| Compound | Symmetry | System | Method | Result |
|---|---|---|---|---|
| BaCu2BS4 | I-42m, no. 121 | - | DFT (r2SCAN) | site-resolved magnetic moment (Cu) 0.14 Bohr magnetons; site-resolved magnetic moment (S) 0.04 Bohr magnetons |
| C2N2Te | Cmce, no. 64 | at 1.5 GPa | rVV10 | calculated smallest direct gap 2.694 eV |
| BiCrF6 | R-3, no. 148 | - | hybrid DFT (HSE06) | formation energy per atom -2.7 eV atom⁻¹ |
| Ag2MoO5 | C2/c, no. 15 | - | DFT (r2SCAN) | electron DOS effective mass 10 m₀; effective conduction band density of states (300 K) 8.2e+20 per cm³; E(next same-spin CB) − E(lowest CB) 0.01 eV; effective mass of holes 1.2 m₀; density of states effective mass of holes 2.8 m₀; effective density of states in the valence band at 300 K 1.2e+20 per cm³ |
| Ba2OS | Pmn21 | - | r²SCAN+rVV10 and r²SCAN | maximum squared thickness-shear coupling factor 7.8 %; highest transverse thin-film piezoelectric coefficient e_31,f 0.76 C m⁻²; largest energy harvesting figure of merit e_31,f²/ε 4.6 GPa |
| AcZnGeI | R-3m, no. 166 | - | r²SCAN+rVV10 | electron DOS effective mass 0.45 m₀; effective conduction band density of states (300 K) 7.5e+18 per cm³; CB1–CB2 separation 0.49 eV; effective mass of holes 1.9 m₀; density of states effective mass of holes 3.1 m₀; effective density of states in the valence band at 300 K 1.4e+20 per cm³ |
| Cu9In4 | P-43m, no. 215 | at 7.5 GPa | DFT (r2SCAN) | density of states within about 0.4 eV of the Fermi energy 0.173 states/eV per atom |
| Rb3UPu2S6 | C2/m, no. 12 | - | r²SCAN+rVV10 | occupation n_5f per Pu atom 5.4; occupied Pu 5f band centre relative to the VBM -1.08 eV; occupation n_3p per S atom 4.7; occupied S 3p band centre relative to the VBM -3.50 eV |